CaMg3S4 in Pm-3m was studied in PBE, where its mean atomic volume equals 19.4 Å^3/atom. Within r2SCAN, Li2PdAg2 in R-3m is found to have a theoretical density of 7.24 g/cm^3, an energy of cohesion of 2.81 eV per atom and a density of states at the Fermi energy of 0.287 per eV per atom.